Computed values

La3CdAlS7 in P63 was studied in r²SCAN+rVV10, where its net magnetization equals 0.00 Bohr magnetons per atom.

Within r²SCAN+rVV10, orthorhombic I4 K2 Pb1 in Cmmm is found to have a calculated bandgap energy of 3.28 eV.

orthorhombic N6 Ru1 Ti1 Zr4 in Amm2 was studied in DFT (PBEsol), where its mean density of states in a window of roughly ±0.4 eV centred on E$_{F}$ equals 0.400 states/eV per atom.

orthorhombic Cl2 F1 U1 in Cmcm was studied in r²SCAN+rVV10, where its exfoliation energy normalised by in-plane area equals 9.2 meV/Å^2, its E$_{exf}$ per atom equals 37 meV/atom and its exfoliation energy relative to a lower-energy bulk stacking equals 13.8 meV/Å^2.

orthorhombic Rh7 Si1 in Pmm2 was studied in TM, where its calculated bandgap energy equals 0.00 eV.

monoclinic Na2 P1 S4 Sc1 in P2/m was studied in DFT (PBEsol), where its min. optical phonon freq. at Γ (imag. as negative) equals -166.1 cm^-1, its relative permittivity ε$_{r}$ (electronic contribution, averaged over directions) equals 9.376 and its directionally averaged long-wavelength refractive index equals 3.062.

monoclinic Cs1 Nb1 O4 Sr1 in P2$_{1}$/m was studied in r2SCAN meta-GGA, where its CBM effective mass equals 0.60 m_0.

MgZn2S3 in C222 was studied in SevenNet-0+D3(BJ) (machine-learned potential), where its atomic volume equals 20.4 A^3/atom.

Within r2SCAN meta-GGA, CuGa2Se3S in P1 is found to have a formation energy per atom of -0.56 eV atom⁻¹.

triclinic P2 Pt1 Si3 in P1 was studied in HSE06 hybrid DFT, where its calculated minimum direct band gap equals 1.70 eV, its calculated E$_{g}$ (with SOC) equals 1.00 eV and its calculated direct gap E$_{g}$,dir with spin-orbit coupling included equals 1.64 eV.

Within r²SCAN+rVV10, CuPd(110) on Li2O(111) (antifluorite structure) is found to have an interface spacing of 2.37 Å.

orthorhombic Ni1 Ru2 V3 in Cmmm was studied in r2SCAN meta-GGA, where its net magnetization equals 0.00 Bohr magnetons per atom.

Zr2ZnSi2 in C2/m was studied in r2SCAN meta-GGA, where its ε$_{1}$ at 633 nm equals 5.1 and its ε$_{2}$ at 633 nm equals 20.

Within r²SCAN+rVV10, a-In$_{32.6}$Zn$_{9.2}$O$_{58.2}$ (remark: a learned potential made the glass) is found to have an ε$_{∞}$ of 4.53 and a static permittivity ε$_{s}$ of 16.0.

Positive charge carriers (holes) in tetragonal Cd1 Na2 S4 Sn1 in I-4 was studied in r²SCAN with spin–orbit coupling, where its S (600 K, doping 1e+18 cm⁻³) equals 640 uV/K, its S (600 K, doping 1e+19 cm⁻³) equals 443 uV/K, its S (600 K, doping 1e+20 cm⁻³) equals 259 uV/K and its S (600 K, doping 1e+21 cm⁻³) equals 122 uV/K.

Within r²SCAN shifted to the HSE06 gap, tetragonal F5 Fr2 O1 Tl1 Zr1 in I4mm is found to have a long-wavelength refractive index of 1.69, an optical permittivity ε$_{opt}$ of 2.87, a 589 nm refractive index of 1.72, a long-wavelength refractive-index anisotropy of 0.099, a birefringence at 589 nm of 0.109 and a V-number of 41.